First-principles data

DFT (r2SCAN) run on Sc8CuGa2 (C2/m, no. 12) finished: 46 component of the elastic stiffness tensor in Voigt notation = 4.0 GPa
DFT (r2SCAN) run on MnAg2Au5 (I4/mmm, no. 139) finished: 11 component of the elastic stiffness tensor in Voigt notation = 158 GPa, 12 component of the elastic stiffness tensor in Voigt notation = 114 GPa, 13 component of the elastic stiffness tensor in Voigt notation = 123 GPa, 33 component of the elastic stiffness tensor in Voigt notation = 159 GPa, 44 component of the elastic stiffness tensor in Voigt notation = 46.0 GPa, 66 component of the elastic stiffness tensor in Voigt notation = 28.3 GPa
DFT (r2SCAN) run on MnNiAs6 (C2/m, no. 12) finished: 46 component of the elastic stiffness tensor in Voigt notation = 0.6 GPa
r2SCAN+rVV10 run on PuCl4F (I4/m) finished: 16 component of the elastic stiffness tensor in Voigt notation = -1.7 GPa